Computed values

r2SCAN run on Zr6Sn3C4 (P63/mmc) finished: incompressibility = 143 GPa
r2SCAN run on Zn3Pd2Ba2 (C2/m, #12) finished: formation energy per atom = -0.48 eV/atom
r2SCAN run on AlPaC2 (P3m1, #156) finished: V/N = 15.0 Å³ per atom
r²SCAN+rVV10 run on YRb2CsBr6 (P2_1/c, #14) finished: energy separation between the two highest valence bands = 0.00 eV
r2SCAN run on BaAgGaGe2 (I-4m2) finished: unscreened plasma frequency = 3.11 eV, rms band velocity at the Fermi level = 6.54 ×10⁵ m/s, ρλ = 35.4 ×10⁻¹⁶ Ω m², minimum unscreened plasma frequency = 3.00 eV, largest intraband plasma frequency = 3.16 eV, resistivity scaling figure of merit ρλ for the best axis = 34.9 ×10⁻¹⁶ Ω m²
r2SCAN run on Ir6RhMn2 (C2/m, #12) finished: volume dependence of the magnetic moment, ∂ln m/∂ln V = 1.10, inverse volume compressibility = 273 GPa
r2SCAN run on CoWP (Pnma, #62), dilute Sn impurity (remark: it replaces P) finished: heat of solution ΔH_sol at the solubility limit = 3.07 eV, volume change = 10.5 Å³ per solute atom
PBEsol on HSE06 bands run on GaIn7P8 (F-43m, #216), electron transport finished: total DOS mass md* at T = 300 K = 0.099 m0, band-edge effective density of states at T = 300 K = 0.078 ×10¹⁹ per cm³, S (model, 1e18 cm⁻³, 300 K) = -160 μV K⁻¹, highest model-predicted power factor (PF) at 300 K = 14 μW/(cm K²), ion-clamped dielectric constant = 9.50, εs = 12.4
r²SCAN+U run on Hf2UBa3O9 (P-3m1, #164) finished: E_hull = 20 meV atom⁻¹, density = 8.17 g/cm^3
r²SCAN+DMFT at 600 K with a fixed double counting run on CoFe4B3 (I4/mcm, #140), double counting: fixed, bands: r2scan, kelvin: 600 finished: relative DMFT spectral weight of the magnetic ions at the poorer gap edge (taken as 0 for no gap or a gap set by a wide band) = 0.00 %
r2SCAN run on Bi2NiNb4 (I4/mcm, #140) finished: V/N = 19.9 Å³ per atom
r2SCAN run on NaSiH3 (silylsodium) (Pnma, #62) finished: E_hull = 28 meV atom⁻¹, E_coh = 2.65 eV/atom, density = 1.41 g/cm^3